cubic CuPRu in F-43m, #216 was studied in DFT (PBEsol), where its unit cell volume equals 159.7 Å³ and its number of formula units Z equals 4.
Within PET-OMat-S+D3(BJ) (machine-learned potential), tetragonal Ag2CaO4 in I41/a, #88 is found to have a unit cell volume of 356.3 Å³ and a number of atoms in the cell of 28.
Ca2CdO3 in Immm was studied in hybrid DFT (HSE06), where its cell volume V equals 161.9 Å³ and its number of formula units Z equals 2.
Ca4Ag5Ge3 in Cm was studied in DFT (r2SCAN), where its cell volume V equals 524.4 Å³ and its number of atoms in the cell equals 24.
Within DFT (r2SCAN), ScZnGa5 in P4/mmm is found to have a cell volume V (7 atoms) of 123.5 Å³.
tetragonal AlInN2Ti6 in P4/mmm, #123 was studied in DFT (r2SCAN), where its cell volume V (10 atoms) equals 143.1 Å³.
tetragonal CCdNi2Ru in P4/mmm, #123 was studied in DFT (r2SCAN), where its cell volume (5 atoms) equals 60.02 Å³.
orthorhombic BiLa7S5 in Cmcm, #63 was studied in r2SCAN+rVV10, where its unit cell volume (Z = 4) equals 1444 Å³ and its volume per atom equals 27.76 Å³.